Computed values

formula & space group & theory & result \\
\hline
SnPd₂Cu & No. 123 & PET-MAD-S 1.6 (machine-learned potential) & conventional cell volume 61.71 Å³; number of formula units Z 1 \\
Mg₅Au₂In₂ & No. 64 & r²SCAN & conventional cell volume 790.9 Å³; number of formula units Z 4 \\
Ba₂ZnSeO₆ & No. 225 & HSE06 & conventional cell volume 504.1 Å³; number of atoms in the cell 40; volume per atom 12.60 Å³ \\
MgHg₃S₂Te₂ & No. 38 & HSE06 & conventional cell volume 476.8 Å³; number of atoms in the cell 16; volume per atom 29.80 Å³ \\
NaAs & P4/mmm & PBE & conventional cell volume 41.11 Å³; number of formula units Z 1 \\
Ag₂Ga₂TeSe₃ & No. 1 & PET-OMat-S (machine-learned potential) & conventional cell volume 435.4 Å³; number of formula units Z 2; volume per atom 27.21 Å³ \\
SrSe₄ & No. 65 & MACE-MPA-0 (machine-learned potential) & conventional cell volume 308.6 Å³; number of atoms in the cell 10 \\
K₂AcBiTe₄ & No. 10 & r²SCAN+rVV10 & conventional cell volume (8 atoms) 309.4 Å³ \\
RhAgNiAl₅ & No. 156 & PET-OMat-S (machine-learned potential) & conventional cell volume 124.1 Å³; number of atoms in the cell 8 \\
PdAuSn2 & P-3m1 & LAK & conventional cell volume (4 atoms) 91.76 Å³ \\
YVSe4 & I41/a & PBEsol+U & conventional cell volume 581.6 Å³; number of atoms in the cell 24 \\
Sr2RhO2S2 & I4/mmm & PBEsol & conventional cell volume (14 atoms) 239.1 Å³ \\
ZrSnPtSe₆ & No. 156 & HSE06+D3 & conventional cell volume 220.3 Å³; number of atoms in the cell 9 \\
BiF₃ & No. 62 & PBE & conventional cell volume (Z = 4) 237.4 Å³ \\
Ti₂RuO₆ & No. 14 & r²SCAN+U & conventional cell volume 189.4 Å³; number of formula units Z 2; volume per atom 10.52 Å³ \\
CsRbNaFeF₆ & No. 216 & r²SCAN+U & conventional cell volume (Z = 4) 634.4 Å³ \\